* Al1 Ca1 Sn2 (I4/mmm): r²SCAN density of states at the Fermi energy 0.30 per eV per atom